When hexagonal K3Bi (P63/mmc) is calculated with PBEsol, the volume of the unit cell is 353.0 Å³, the number of formula units Z is 2 and the volume per atom is 44.12 Å³.